DFT results

formula  symmetry  theory  result
B1 PbSe  -  GGA-PBEsol  volume of the conventional unit cell (8 atoms) 227.7 Å³
Ruddlesden-Popper Sr2SnO4  I4/mmm  HSE  unit cell volume (Z = 2) 207.8 Å³; volume per atom 14.84 Å³
NbW3S7Se  #156  rev-vdW-DF2  volume of the conventional unit cell 222.9 Å³; number of formula units Z 1
C7H3AgN2O2S  #14  r²SCAN+rVV10  conventional cell volume 709.1 Å³; number of atoms in the cell 64